Calculated properties

compound  space group  functional  result
Cu2U2As3O  #129  r2SCAN meta-GGA  copper electric field gradient (V_zz) -1.34 ×10²¹ V/m²; copper electric field gradient (EFG) asymmetry parameter 0.40; magnitude of e²qQ/h at the Cu site 7.12 MHz; maximum copper nuclear quadrupole resonance (NQR) frequency 3.66 MHz; oxygen electric field gradient (V_zz) 0.60 ×10²¹ V/m²; oxygen electric field gradient (EFG) asymmetry parameter 0.00
CrCa3N3  #63  r2SCAN meta-GGA  specific heat at constant volume at 298 K 0.657 J g⁻¹ K⁻¹